Calculated properties

With r²SCAN, we obtain for Ni3RhPt2 (P4/mmm) a width of hyperbolic range of 0.00 eV and a mean interband ε2 from 800 to 2500 nm of 48.